Calculated properties

| Compound | Symmetry | Method | Principal EFG component Vzz at the Zr site [×10²¹ V/m²] | Zr-site field-gradient asymmetry parameter | Magnitude of the Zr quadrupole coupling constant [MHz] | Highest pure quadrupole resonance frequency of zirconium [MHz] | Principal EFG component Vzz at the O site [×10²¹ V/m²] | O-site field-gradient asymmetry parameter |
|---|---|---|---|---|---|---|---|---|
| Zr2O | P42/mnm | r2SCAN | -0.48 | 0.24 | 2.03 | 0.602 | 2.11 | 0.33 |